Calculated properties

| Crystal | Space group | Functional | Result |
|---|---|---|---|
| Li4HP5O15 | P-1 | r2SCAN meta-GGA | 11 component of the elastic stiffness tensor in Voigt notation 69.5 GPa; 12 component of the elastic stiffness tensor in Voigt notation 30.5 GPa; 13 component of the elastic stiffness tensor in Voigt notation 23.8 GPa; 22 component of the elastic stiffness tensor in Voigt notation 106 GPa; 23 component of the elastic stiffness tensor in Voigt notation 30.0 GPa; 33 component of the elastic stiffness tensor in Voigt notation 202 GPa |
| Y2Co3Ru3B4 | P2/m | r2SCAN meta-GGA | 46 component of the elastic stiffness tensor in Voigt notation -5.4 GPa |
| Pd3ScO6 | Cmmm | r2SCAN meta-GGA | 11 component of the elastic stiffness tensor in Voigt notation 310 GPa; 12 component of the elastic stiffness tensor in Voigt notation 153 GPa; 13 component of the elastic stiffness tensor in Voigt notation 162 GPa; 22 component of the elastic stiffness tensor in Voigt notation 350 GPa; 23 component of the elastic stiffness tensor in Voigt notation 138 GPa; 33 component of the elastic stiffness tensor in Voigt notation 292 GPa |
| Y3AsS2 | P-3m1 | r2SCAN meta-GGA | 11 component of the elastic stiffness tensor in Voigt notation 163 GPa; 12 component of the elastic stiffness tensor in Voigt notation 47.6 GPa; 13 component of the elastic stiffness tensor in Voigt notation 65.5 GPa; 33 component of the elastic stiffness tensor in Voigt notation 144 GPa; 44 component of the elastic stiffness tensor in Voigt notation 76.9 GPa; 14 component of the elastic stiffness tensor in Voigt notation 26.9 GPa |
| vanadium disulfide (VS2) | R3m | r2SCAN+rVV10 | 11 component of the elastic stiffness tensor in Voigt notation 184 GPa; 12 component of the elastic stiffness tensor in Voigt notation 54.9 GPa; 44 component of the elastic stiffness tensor in Voigt notation 12.5 GPa; 14 component of the elastic stiffness tensor in Voigt notation 2.7 GPa |
| C16H10 | P2_1/c | r2SCAN+rVV10 | 46 component of the elastic stiffness tensor in Voigt notation 0.9 GPa |
| MnPtCr2O8 | Cmmm | r2SCAN+U | 44 component of the elastic stiffness tensor in Voigt notation 151 GPa; 55 component of the elastic stiffness tensor in Voigt notation 83.9 GPa; 66 component of the elastic stiffness tensor in Voigt notation 30.1 GPa |
| Y6IrTe5 | C2/m | r2SCAN+rVV10 | 46 component of the elastic stiffness tensor in Voigt notation 9.9 GPa |